Be3Se2S in C2/m, no. 12
functional: r2SCAN+D3(BJ)
remark: doubtful
electron effective mass m*: 0.50 mₑ

Y2Cu in C2/m, no. 12
functional: DFT-r2SCAN
average volume of yttrium atoms by Bader partitioning: 23.9 Å^3
average volume of copper atoms by Bader partitioning: 29.0 Å^3